First-principles data

compound	symmetry	method	bulk elastic modulus [GPa]
C₃Nb₂P₃Ti₄	No. 15	r²SCAN	209
Tc2Fe4Ga2C	P4/mmm	r²SCAN	199